Task: estimate the DFT-r2SCAN result for tetragonal CHf2InSc (space group P4/mmm).
Answer: interband imaginary permittivity ε″ at 3 eV 26 and interband imaginary permittivity ε″ at 5 eV 7.5

Q: What does DFT-r2SCAN give for cubic Fe4HfMn (space group F-43m)?
A: The unscreened Drude plasma energy is 3.39 eV, the lowest bulk plasmon energy is 9.51 eV, the plasmonic figure of merit −ε′/ε″ at 633 nm is 0.08, the fraction of incident sunlight absorbed by an opaque specimen is 39 %, the daylight transmission at 10 nm thickness is 18 % and the mean interband ε″ (800–2500 nm) is 49.

Q: What does PET-OMat-S+D3(BJ) (machine-learned potential) give for a Br atom occupying a S lattice site (site 1 of 4) in orthorhombic S4TeZr (space group Pmn2_1) (1 in 16)?
A: The substitution energy E_sub is -0.09 eV.

Q: What does DFT-r2SCAN give for magnesite (magnesium carbonate) (space group R-3c)?
A: The theoretical density is 3.02 g/cc, the formation energy ΔE_cp relative to the most competing phases is -150 meV atom⁻¹ and the E_coh is 5.78 eV atom⁻¹.
Experimentally, it has a density of 2.958 g/cm³ (magnesite) and a cohesive energy of 2707.7 kJ/mol (298.15 K, atomisation enthalpy at 298 K).

Task: estimate the DFT-r2SCAN result for cubic Ir3Sn7 (space group Im-3m).
Answer: calculated band-gap energy 0.00 eV

Q: What does DFT-HSE06 give for monoclinic Ag2GeHgO4 (space group C2)?
A: The calculated band-gap energy is 1.17 eV.

Q: What does r2SCAN+rVV10 with HSE06 band edges give for S on Mo's site in MoSeS (space group P-3m1) (remark: further charges may be stable)?
A: The (0/1−) defect level above the top of the valence band is 0.70 eV, the (0/1−) defect level below the bottom of the conduction band is 0.56 eV, the (1−/2−) defect level above the top of the valence band is 1.23 eV and the (1−/2−) defect level below the bottom of the conduction band is 0.04 eV.

Q: What does r2SCAN with HSE06 band edges give for N on O's site in Ca2GeO4 (space group Pnma) (site 4c at 0.41 0.25 0.26, in the growth that favours it most)?
A: The energy of defect formation with the Fermi level at the gap centre is 2.83 eV.